Formula  Symmetry  Theory  Cell volume V [Å³]  Number of formula units Z
Ca3 Ge1 O1  Imma  DFT-HSE06  420.3  4
Bi1 Ni1 Ti1  Pmma  r2SCAN+rVV10  119.8  2